Simulation summary

AgBaS3Y (P2_1/m, no. 11)
functional: r2SCAN+rVV10 and r2SCAN
effective longitudinal optical phonon frequency: 33 meV

As2CaZn2 (P-3m1, no. 164)
functional: r2SCAN
effective longitudinal optical phonon frequency: 30 meV